First-principles data

| formula | symmetry | theory | result |
|---|---|---|---|
| SrMg4In4 | P42/nmc | DFT-r2SCAN | hull distance 90 meV atom⁻¹; E_coh 2.23 eV per atom; density of states at the Fermi energy 0.34 per eV per atom; Sommerfeld constant without mass enhancement 7.29 mJ/(mol K²); mass density 4.46 g/cm3 |
| La2PdIn | P4/mmm, no. 123 | DFT-r2SCAN | hull distance 68 meV atom⁻¹; E_coh 4.28 eV per atom; density of states at the Fermi energy 0.76 per eV per atom; Sommerfeld constant without mass enhancement 7.16 mJ/(mol K²); mass density 7.47 g/cm3 |
| Fe14CoRu | Cmmm, no. 65 | DFT-r2SCAN | hull distance 13 meV atom⁻¹; E_coh 4.79 eV per atom; density of states at the Fermi energy 0.65 per eV per atom; Sommerfeld constant without mass enhancement 24.6 mJ/(mol K²); mass density 8.21 g/cm3 |
| Pt3AlSi5 | C2/c, no. 15 | DFT-r2SCAN | hull distance 0.0 meV atom⁻¹; E_coh 5.47 eV per atom; density of states at the Fermi energy 0.15 per eV per atom; Sommerfeld constant without mass enhancement 3.24 mJ/(mol K²); mass density 8.70 g/cm3; formation energy per atom including spin-orbit coupling -0.584 eV per atom |